[r2SCAN] ordered Sc2Se0.5S2.5 (001) surface in C2/m, no. 12 (remark: may be polar): surface energy γ = 0.96 J/m^2
[HISS] LiFe2Si in Fm-3m (remark: doubtful: the run may have ended in a false, metastable or unconverged electronic or spin state; without LO-TO splitting): top zone-centre optical mode = 340 1/cm